DFT results

[PBEsol] tetragonal Y₂Ni₃MnGe₄ (space group P-4m2, No. 115), (001) in-plane biaxial strain of -0.8% (remark: doubtful): spin polarization around the Fermi energy = 14.84 %, ΔE vs. the undeformed cell = 1.169 meV atom⁻¹
[r2SCAN+rVV10] non-crystalline silicon zirconium oxynitride (Zr/(Si+Zr) = 0.18, N/(N+O) = 0.67) (remark: a learned potential made the glass; this method failed its lab check; its conductivities tend to be low): thermal conductivity (Allen-Feldman, 600 K) = 1.33 W/(m·K)
[r2SCAN shifted to the HSE06 gap] rhombohedral potassium hexahydroxyplumbate (K₂Pb(OH)₆) (space group R-3, No. 148): n_∞ = 1.70, ε_∞ = 2.88, refractive index n (λ = 589 nm) = 1.73, optical birefringence (λ → ∞) = 0.001, birefringence at a wavelength of 589 nm = 0.002, V_d = 30
[r²SCAN] La2YSi2 (space group P4/mbm): absorptive part ε_2 of the interband dielectric function averaged from 800 to 2500 nm = 25
[r2SCAN+rVV10] AgTe2Se (space group R3m): ε_2 at 0.5 eV excluding the intraband (Drude) term = 11, ε_2 at 0.75 eV excluding the intraband (Drude) term = 32, ε_2 at 1 eV excluding the intraband (Drude) term = 80, ε_2 at 1.25 eV excluding the intraband (Drude) term = 82, ε_2 at 1.5 eV excluding the intraband (Drude) term = 58, ε_2 at 2 eV excluding the intraband (Drude) term = 21
[r²SCAN] orthorhombic LaPd (space group Cmcm, No. 63): mean α_L (100 K) = 11.3 ×10⁻⁶ K⁻¹, mean α_L (200 K) = 12.7 ×10⁻⁶ K⁻¹, mean α_L (400 K) = 13.1 ×10⁻⁶ K⁻¹, mean α_L (500 K) = 13.2 ×10⁻⁶ K⁻¹, mean α_L (700 K) = 13.3 ×10⁻⁶ K⁻¹
[r²SCAN] rhombohedral BaCa₆O(AsO₄)₄ (space group R-3m, No. 166): m_e* (∥ ab) = 0.52 m_0, electron effective mass along [001] = 0.47 m_0
[r²SCAN] Y11Si10 (space group I4/mmm): volume per atom = 23 Å^3/atom
[HSE06] cubic Rb₂KHoF₆ (space group Fm-3m, No. 225), holes (remark: The holes are so heavy that they may hop rather than move in bands, which the calculation assumes): thermopower S with 1e+18 carriers/cm³ at 300 K = 903 μV K⁻¹, thermopower S with 1e+19 carriers/cm³ at 300 K = 705 μV K⁻¹, thermopower S with 1e+20 carriers/cm³ at 300 K = 506 μV K⁻¹, thermopower S with 1e+21 carriers/cm³ at 300 K = 308 μV K⁻¹
[HSE06] zinc-blende GaAs (space group F-43m), S on As's site next to Se on As's site (remark: the host may rearrange around S_As–Se_As(0)): transition level ε(0/2+) measured from the VBM = 1.18 eV, transition level ε(0/2+) measured down from the CBM = 0.17 eV
[r2SCAN shifted to the HSE06 gap] Cs5RbF6 (space group C2/m): n_∞ = 1.51, ε_∞ = 2.28, refractive index n (λ = 589 nm) = 1.52, optical birefringence (λ → ∞) = 0.000, birefringence at a wavelength of 589 nm = 0.000, V_d = 77
[r²SCAN] LaIr4In2Ge4 (space group I-42m): calculated energy gap = 0.0 eV
[r2SCAN+U and HSE06] monoclinic Ag₃NiF₆ (space group P2₁/c, No. 14): highest polar LO phonon frequency = 497 cm^-1
[r²SCAN] triclinic Ti₇Nb₈FeC₁₆ (space group P-1, No. 2): largest atom-resolved magnetic moment = 3.26 Bohr magnetons, magnetization = 0.00 T, absolute value of the spin polarization at E_F = 0.00 %, energy by which FM order is favored over the best competing order = -47 meV per magnetic atom
[r²SCAN] monoclinic K₆Si₂O₇ (space group P2₁/c, No. 14): rms displacement u_rms of K along [100] at T = 298 K = 0.123 Å, K rms displacement from equilibrium along b, ⟨u_b²⟩^(1/2), at 298 K = 0.122 Å, rms thermal displacement of K atoms parallel to c at 298 K = 0.131 Å, rms displacement u_rms of Si along [100] at T = 298 K = 0.092 Å, Si rms displacement from equilibrium along b, ⟨u_b²⟩^(1/2), at 298 K = 0.083 Å, rms thermal displacement of Si atoms parallel to c at 298 K = 0.090 Å
[r²SCAN] cubic palladium diselenide (PdSe₂) (space group Pa-3, No. 205): incompressibility = 91 GPa
[GW (G0W0@PBEsol)] trigonal In₇GaSe₄S₄ (space group P3m1, No. 156): calculated direct gap E_g,dir = 1.376 eV
[r²SCAN] Ag2InAlO4 (space group P-3m1), at 600 K: wavenumber below which modes carry 50% of the heat in a polycrystal with 100 nm grains = 116 cm^-1, wavenumber below which modes carry 90% of the heat in a polycrystal with 100 nm grains = 270 cm^-1
[HSE06 with spin–orbit coupling] GaAs0.1875Sb0.8125/In0.25Al0.1875Ga0.5625As0.25P0.5Sb0.25 on InP(001): CBO (In₀.₂₅Al₀.₁₈₇₅Ga₀.₅₆₂₅As₀.₂₅P₀.₅Sb₀.₂₅ − GaAs₀.₁₈₇₅Sb₀.₈₁₂₅) = -0.054 eV, VBO (GaAs₀.₁₈₇₅Sb₀.₈₁₂₅ − In₀.₂₅Al₀.₁₈₇₅Ga₀.₅₆₂₅As₀.₂₅P₀.₅Sb₀.₂₅) = 0.575 eV, calculated energy gap of GaAs₀.₁₈₇₅Sb₀.₈₁₂₅ = 0.630 eV, calculated energy gap of In₀.₂₅Al₀.₁₈₇₅Ga₀.₅₆₂₅As₀.₂₅P₀.₅Sb₀.₂₅ = 1.150 eV
[r²SCAN] rhombohedral Mn₃Cr₃S₈ (space group R-3m, No. 166): magnetization = 0.58 T, spin polarization of the density of states at the Fermi level = 100 %
[r2SCAN+D3(BJ)] monoclinic elemental antimony (Sb) (space group C2/m, No. 12): average nearest-neighbor distance at the 3-coordinate Sb site = 2.911 Å
[r²SCAN] hexagonal Zr₃NiIr₂Zn₃ (space group P-62m, No. 189): ε_2 at 3 eV excluding the intraband (Drude) term = 15, ε_2 at 5 eV excluding the intraband (Drude) term = 8.4
[PET-OMAD-S (machine-learned potential)] tetragonal CsLiMgS₂ (1 0 0) (space group I-4m2, No. 119), 6.2 Å slab: surface energy per unit area = 0.7 J m⁻²
[r2SCAN+rVV10] monoclinic Ca₆Se₅ (space group C2/m, No. 12) (remark: without LO-TO splitting): highest Γ-point phonon frequency = 250 cm^-1
[r²SCAN] orthorhombic YCr₂SiC (space group Cmcm, No. 63): volume per atom = 15 Å^3/atom
[r2SCAN+rVV10] C12H26N6O8 (space group P-1): conduction-band effective mass = 1.80 m_0
[RPBE] Mn3Fe9Si4 (space group Amm2), (142) surface (remark: on the Fe side of (142), next to Fe and Mn): E_a(N₂(g) dissociative adsorption, RPBE) = 0.25 eV, RPBE energy barrier for N₂ dissociation from the molecularly adsorbed state = 0.70 eV, N₂ dissociation TS energy (RPBE) = 0.25 eV, final-state energy E_FS for N₂ dissociation (adjacent fragments, RPBE) = -1.29 eV
[r²SCAN] Rh2Sn3 (space group P63/mmc): ε_2 at 3 eV excluding the intraband (Drude) term = 15, ε_2 at 5 eV excluding the intraband (Drude) term = 9.3
[r2SCAN+U] BaTi8O16 (space group P-1): C44 = 21.3 GPa, C55 = 76.1 GPa, C66 = 75.2 GPa, C14 = -14.4 GPa, C15 = -2.0 GPa, C16 = 5.7 GPa
[r²SCAN] TiNi12Sb3 (space group P4/mmm), Au substituting for Ni (site 2 of 5), 4.17% Au: near-Fermi-level density of states (DOS, window half-width ≈ 0.4 eV) = 0.697 states/eV per atom
[r2SCAN+rVV10] As(0001)/monolayer ZrSe₂ junction: unrelaxed interfacial cleavage energy = 0.391 J m⁻², out-of-plane spacing between the 2D layer and the electrode = 2.74 Å, contact work function = 4.54 eV, vacuum level with the sheet relative to that without it = 0.591 eV
[r2SCAN+rVV10] monoclinic C₁₄H₁₄N₈NiO₂ (space group P2₁/c, No. 14): ratio of bulk modulus to shear modulus = 1.89, longitudinal sound velocity v_L = 4.00 km/s, transverse wave speed c_T = 2.22 km/s, average acoustic velocity = 2.48 km/s, Debye temperature θ_D = 349 K, theoretical minimum κ_L = 1.1 W/(m·K)